First-principles data

NaMgMoF6 (space group No. 163)
functional: r2SCAN+U
Mg NQCC (absolute value): 3.40 MHz
highest NQR transition frequency for Mg: 1.02 MHz
main component Vzz of the EFG tensor at Mo: 3.17 ×10²¹ V/m²
EFG asymmetry parameter η at the Mo site: 0.00
Mo NQCC (absolute value): 1.68 MHz
highest NQR transition frequency for Mo: 0.505 MHz

Bi2GeO5 (space group No. 36)
functional: DFT-r2SCAN
highest longitudinal piezoelectric constant e: 3.14 C/m2
maximum d33 over all directions: 26.5 pC/N
largest shear piezoelectric modulus d: 35.8 pC/N
unsigned hydrostatic piezo coefficient dh: 38.3 pC/N
highest longitudinal piezoelectric coefficient g: 62.7 mV m/N
maximum thickness-mode electromechanical coupling coefficient k_t²: 20.8 %

Ag2Cu2AsO6 (space group No. 12)
functional: r2SCAN+U
net spin moment: 0.0 μ_B/atom

K2BaCd2O4 (space group No. 12)
functional: r2SCAN shifted to the HSE06 gap
absorption threshold for vertical transitions at α = 1 μm⁻¹: 2.87 eV
calculated excess of the optical onset over the energy gap: 0.11 eV
absorption threshold for vertical transitions at α = 10 μm⁻¹: 3.84 eV
optical absorption coefficient for vertical transitions at a wavelength of 589 nm: 0.00 per μm
ideal solar conversion efficiency of a 0.5 micron thick PV cell without phonon-assisted absorption: 6.0 %

MoSe2 (space group P-6m2), (0001) surface, ending in Se over Mo, from the bulk band edges
functional: r2SCAN+rVV10
surface electron affinity χ: 4.1 eV

LiCuPu2O2Se2 (space group No. 115)
functional: DFT-r2SCAN
E_above_hull: 10 meV/atom
cohesive energy Ec: 5.05 eV per atom
mass density: 8.96 g/cc
formation enthalpy with spin-orbit coupling: -2.201 eV per atom

Rb2KPaCl8 (space group No. 10)
functional: r2SCAN+rVV10
main component Vzz of the EFG tensor at Rb: 5.45 ×10²¹ V/m²
EFG asymmetry parameter η at the Rb site: 0.21
Rb NQCC (absolute value): 17.6 MHz
highest NQR transition frequency for Rb: 8.86 MHz
main component Vzz of the EFG tensor at K: -3.05 ×10²¹ V/m²
EFG asymmetry parameter η at the K site: 0.38

TaMo2B4 (space group No. 71)
functional: DFT-r2SCAN
partial DOS of Ta 5d states at EF per eV and Ta atom: 0.37
partial DOS of Mo 4d states at EF per eV and Mo atom: 0.78
partial DOS of B 2p states at EF per eV and B atom: 0.081